First-principles data

* K3TlCl6 (P21/c): r2SCAN+rVV10 formation energy per atom -1.79 eV/atom
* TaIr2RuSi2 (I4mm): DFT-HSE06 formation energy per atom -0.81 eV/atom
* VMo2Cr (P4/mmm): DFT-r2SCAN formation energy per atom 0.01 eV/atom
* ordered Zr0.5Ti1.5Ge (I4mm): optB88-vdW formation energy per atom -0.61 eV/atom
* SbSe2 (Pa-3): HSE06+D3(BJ) (remark: doubtful: it includes the strain energy of another functional's geometry) formation energy per atom 0.05 eV/atom
* In2C3N6 (C2/m): optB88-vdW formation energy per atom 0.04 eV/atom
* InSnO3 (P-31m): DFT-HSE06 formation energy per atom -1.47 eV/atom
* delafossite LaCuO2 (R-3m): MS2 formation energy per atom -2.32 eV/atom
* Sc6In2ON (P4/mmm): WC (remark: doubtful: it includes the strain energy of another functional's geometry) formation energy per atom -1.42 eV/atom
* BaTiN2 (P4/nmm): DFT-r2SCAN formation energy per atom -1.52 eV/atom
* protactinium tetrachloride (PaCl4) (I41/a): r2SCAN+rVV10 formation energy per atom -2.30 eV/atom [measured: PaCl4 (I41/amd): formation enthalpy -1043.1 kJ/mol (298 K)]
* In23C40F37 (P-1): r2SCAN+rVV10 formation energy per atom -1.38 eV/atom
* ordered Hg0.5Zn0.5Se0.5Te0.5 (Pmn21): WC (remark: doubtful: it includes the strain energy of another functional's geometry) formation energy per atom -0.35 eV/atom
* Na2UBr6 (Fm-3m): DFT-HSE06 formation energy per atom -1.55 eV/atom
* Rb2TiO3 (Cmcm): DFT-r2SCAN formation energy per atom -2.62 eV/atom
* Zr5Ag0.5Al0.5Sb3 (P63/mcm), random-alloy phase: DFT-r2SCAN formation energy per atom -0.76 eV/atom